Calculated properties

Compound, Space group, Functional, "Volume of the conventional unit cell (hexagonal axes, 30 atoms) [Å³]"
ilmenite-type zinc metatitanate, "R-3, #148", r2SCAN, 309.0